Crystal	Space group	System	Functional	Remark	Result
MnCo7Al6	R-3	-	r²SCAN	-	largest local moment 3.26 Bohr magnetons; Js 0.38 T; absolute value of the spin polarization at EF 43 %; magnetic energy difference ΔE = E_other − EFM (lowest-energy other order) 12 meV per magnetic atom
BaHoFe2O5	Pmma	-	r2SCAN+U	-	average Bader charge of Ba 1.56 e; average Bader charge of Ho 2.21 e; average Bader charge of Fe 1.58 e; average Bader charge of O -1.39 e
TiH2Se2	C2/m	-	r2SCAN+rVV10	-	interband contribution to ε2 at 3 eV 3.3; interband contribution to ε2 at 5 eV 6.2
GaInAg2O4	P2/m	1/1 superlattice	HSE06	-	mean In–neighbor distance (6 nearest neighbors) 2.160 Å; mean Ga–neighbor distance (6 nearest neighbors) 2.029 Å
n = 3 Ruddlesden-Popper Ti3Ca4O10	-	point defect V_Ti^{×}, 8c site (0.0, 0.01, 0.86), under Ti-rich conditions	r²SCAN	-	variation of the total magnetic moment 0.0 Bohr magnetons
Au8Ta	I4/mmm	-	r²SCAN	-	calculated bandgap 0.00 eV
AlGa3Mg3	C2/m	-	r²SCAN	-	unscreened Drude plasma frequency ħω_p 5.05 eV; smallest eigenvalue of the unscreened plasma frequency tensor 3.86 eV; energy of the lowest-lying plasmon 13.39 eV; opaque-surface solar absorptance α_sol 32 %; visible light transmission (VLT) through a 10 nm film 9 %; hyperbolic bandwidth 0.00 eV
Y4Al2O9 (YAM)	P21/c	hole carriers	r2SCAN with spin–orbit coupling	The holes are so heavy that they may hop rather than move in bands, which the calculation assumes	Seebeck coefficient at 900 K and a carrier concentration of 1e+18 cm⁻³ 858 uV/K; Seebeck coefficient at 900 K and a carrier concentration of 1e+19 cm⁻³ 660 uV/K; Seebeck coefficient at 900 K and a carrier concentration of 1e+20 cm⁻³ 462 uV/K; Seebeck coefficient at 900 K and a carrier concentration of 1e+21 cm⁻³ 263 uV/K
Ga5IrHf	P4/mmm	-	r²SCAN	-	atomic volume 16.9 Å³ per atom
In2CuNiCo2Ti2	P-4m2	-	r²SCAN	-	bulk modulus K 149 GPa
Mg2Ba2Sb3	C2/m	-	r2SCAN+rVV10	-	E_form -1.03 eV per atom
Ag3K2FrP2	R-3m	-	r2SCAN+rVV10	-	convex hull distance ΔE_hull 0.0 meV/atom; crystal density 5.21 g/cm³; energy of formation including the spin-orbit interaction -0.403 eV per atom